DFT results

With r²SCAN+rVV10, we obtain for the lutetium molybdenum oxide LuMoO$_4$ (space group P2/c, #13) a ΔE$_f$ of -2.94 eV per atom.
With DFT (r2SCAN), we obtain for TaWS$_3$Se (space group Pm, #6) (remark: doubtful: it includes the strain energy of another functional's geometry) a ΔE$_f$ of -0.97 eV per atom.